Calculations on Cd5OSe4 (I-4m2) with BLYP (remark: doubtful: it includes the strain energy of another functional's geometry) yield a ΔHf of -0.74 eV per atom.
Calculations on Mn2IrAl (Pmmn) with DFT (r2SCAN) yield a ΔHf of -0.54 eV per atom.
Calculations on C6H14O (C2/m) with r2SCAN+rVV10 yield an E above hull of 78 meV per atom, a cohesive energy of 4.15 eV per atom and a mass per unit volume of 1.06 g/cm^3.
Calculations on Co3PtNi2(001) (I4_1/amd) (slab thickness = 15.8 Å) with DFT (r2SCAN) yield a surface energy σ of 2.56 J/m2.